hexagonal Os₃ReB₄ [P-6m2] by phonons alone in r²SCAN, at 300 K → mean free path of electrons at 300 K in r2SCAN 13.2 nm
MgCd [Pmma] by phonons alone in r²SCAN, at 300 K → mean free path of electrons at 300 K in r2SCAN 21.7 nm
hexagonal Zr₂ScN₃ [P6₃mc] by phonons alone in r²SCAN, at 300 K → mean free path of electrons at 300 K in r2SCAN 12.5 nm